Calculated properties

With r2SCAN, we obtain for Fe$_2$KS$_3$ (#63) a vibrational free energy (50 K) of 36 meV/atom, a vibrational free energy (100 K) of 32 meV/atom, a vibrational free energy (200 K) of 13 meV/atom, a vibrational free energy (298 K) of -16 meV/atom, a vibrational free energy (600 K) of -148 meV/atom and a vibrational free energy (1000 K) of -380 meV/atom. With r²SCAN+rVV10, we obtain for AgBa$_2$P (#166) a vibrational free energy (50 K) of 16 meV/atom, a vibrational free energy (100 K) of 7 meV/atom, a vibrational free energy (200 K) of -26 meV/atom, a vibrational free energy (298 K) of -71 meV/atom, a vibrational free energy (600 K) of -253 meV/atom and a vibrational free energy (1000 K) of -555 meV/atom. With r²SCAN+rVV10, we obtain for ordered CdTe$_{0.5}$S$_{0.5}$ (#115) a vibrational free energy (50 K) of 23 meV/atom, a vibrational free energy (100 K) of 16 meV/atom, a vibrational free energy (200 K) of -11 meV/atom, a vibrational free energy (298 K) of -50 meV/atom, a vibrational free energy (600 K) of -212 meV/atom and a vibrational free energy (1000 K) of -486 meV/atom. Calculations on Ag$_4$K$_2$S$_3$ (#12) with r2SCAN yield a vibrational free energy (50 K) of 21 meV/atom, a vibrational free energy (100 K) of 14 meV/atom, a vibrational free energy (200 K) of -14 meV/atom, a vibrational free energy (298 K) of -54 meV/atom, a vibrational free energy (600 K) of -219 meV/atom and a vibrational free energy (1000 K) of -498 meV/atom. With r²SCAN+U, we obtain for gamma-manganese(IV) oxide (#12) a vibrational free energy (50 K) of 83 meV/atom, a vibrational free energy (100 K) of 83 meV/atom, a vibrational free energy (200 K) of 78 meV/atom, a vibrational free energy (298 K) of 68 meV/atom, a vibrational free energy (600 K) of 4 meV/atom and a vibrational free energy (1000 K) of -135 meV/atom. With r2SCAN, we obtain for triplatinum tetroxide (#223) a vibrational free energy (50 K) of 67 meV/atom, a vibrational free energy (100 K) of 65 meV/atom, a vibrational free energy (200 K) of 54 meV/atom, a vibrational free energy (298 K) of 35 meV/atom, a vibrational free energy (600 K) of -59 meV/atom and a vibrational free energy (1000 K) of -238 meV/atom.